Computed values

Rh2AlCu3O6 [#12]; PBEsol; mean electronic dielectric constant ε_∞ 8.950; orientation-averaged linear thermal expansion coefficient α_L(300 K) 4.614 ppm/°C; Grüneisen coefficient at a temperature of 300 K 0.857; heat capacity C_p at 300 K 222.0 J/(mol K); third-law entropy at 298.15 K 226.9 J/(mol K); orientationally averaged refractive index in the long-wavelength limit 2.992
Rb2CsCl3 [#164]; PBEsol; mean electronic dielectric constant ε_∞ 2.825; orientation-averaged linear thermal expansion coefficient α_L(300 K) 51.56 ppm/°C; Grüneisen coefficient at a temperature of 300 K 2.292; heat capacity C_p at 300 K 162.90 J/(mol K); third-law entropy at 298.15 K 294.06 J/(mol K); orientationally averaged refractive index in the long-wavelength limit 1.681
Na3LiTe2 [Pn-3m]; PBEsol; mean electronic dielectric constant ε_∞ 4.517; orientation-averaged linear thermal expansion coefficient α_L(300 K) 30.81 ppm/°C; Grüneisen coefficient at a temperature of 300 K 1.489; heat capacity C_p at 300 K 149.88 J/(mol K); third-law entropy at 298.15 K 240.06 J/(mol K); orientationally averaged refractive index in the long-wavelength limit 2.125
Al3Sr2BaGe3H3 [#146]; PBEsol; mean electronic dielectric constant ε_∞ 14.60; orientation-averaged linear thermal expansion coefficient α_L(300 K) 13.48 ppm/°C; Grüneisen coefficient at a temperature of 300 K 1.187; heat capacity C_p at 300 K 229.3 J/(mol K); third-law entropy at 298.15 K 313.2 J/(mol K); orientationally averaged refractive index in the long-wavelength limit 3.821
ordered Sn0.75Si0.25O2 [#71]; PBEsol; mean electronic dielectric constant ε_∞ 4.369; orientation-averaged linear thermal expansion coefficient α_L(300 K) 4.660 ppm/°C; Grüneisen coefficient at a temperature of 300 K 1.031; heat capacity C_p at 300 K 54.21 J/(mol K); third-law entropy at 298.15 K 49.11 J/(mol K); orientationally averaged refractive index in the long-wavelength limit 2.090
ordered BaTe0.25Se0.75 [#221]; PBEsol; mean electronic dielectric constant ε_∞ 5.718; orientation-averaged linear thermal expansion coefficient α_L(300 K) 14.86 ppm/°C; Grüneisen coefficient at a temperature of 300 K 1.520; heat capacity C_p at 300 K 50.04 J/(mol K); third-law entropy at 298.15 K 94.62 J/(mol K); orientationally averaged refractive index in the long-wavelength limit 2.391
Na7LiSe4 [P-43m]; PBEsol; mean electronic dielectric constant ε_∞ 4.014; orientation-averaged linear thermal expansion coefficient α_L(300 K) 27.55 ppm/°C; Grüneisen coefficient at a temperature of 300 K 1.371; heat capacity C_p at 300 K 295.4 J/(mol K); third-law entropy at 298.15 K 433.3 J/(mol K); orientationally averaged refractive index in the long-wavelength limit 2.003
ordered Li2Se0.25S0.75 [#221]; PBEsol; mean electronic dielectric constant ε_∞ 4.092; orientation-averaged linear thermal expansion coefficient α_L(300 K) 22.38 ppm/°C; Grüneisen coefficient at a temperature of 300 K 1.221; heat capacity C_p at 300 K 64.65 J/(mol K); third-law entropy at 298.15 K 63.03 J/(mol K); orientationally averaged refractive index in the long-wavelength limit 2.023